Computed values

GaB₄N₅ (space group No. 119) was studied in DFT (r2SCAN), where its total spin moment equals 0.00 μB per formula unit.
Within r²SCAN+rVV10, BaCdSiTe₄ (space group No. 125) is found to have a total spin moment of 0.00 μB per formula unit.
Cd₄CoCu₃ (space group No. 123) was studied in HSEsol (remark: another spin order may be lower), where its total spin moment equals 1.96 μB per formula unit.
Within TM, Ag₄Fe₂Sn₂Se₇S (space group No. 6) (remark: not the ground state) is found to have a total spin moment of 7.98 μB per formula unit.
LuCu2Si2 (space group I4/mmm) was studied in DFT (r2SCAN), where its total spin moment equals 0.00 μB per formula unit.
TlBa₄InTa₂O₁₂ (space group No. 148) was studied in DFT (r2SCAN), where its total spin moment equals 0.00 μB per formula unit.
CrMoBr₆ (space group No. 43) was studied in r²SCAN+rVV10, where its total spin moment equals 0.00 μB per formula unit.
Cd₃SbCl₃ (space group No. 6) was studied in r²SCAN+rVV10, where its total spin moment equals 0.00 μB per formula unit.
Hg₂CdSe₂S (space group No. 8) was studied in r²SCAN+rVV10, where its total spin moment equals 0.00 μB per formula unit.
La₂FeCu₆Cd₃ (space group No. 10) was studied in DFT (PBE) (remark: another spin order may be lower), where its total spin moment equals 2.42 μB per formula unit.
Within DFT (r2SCAN), BiAuO₂ (space group No. 194) is found to have a total spin moment of 0.00 μB per formula unit.
Within r²SCAN+rVV10, zirconium trisulfide (space group No. 11) is found to have a total spin moment of 0.00 μB per formula unit.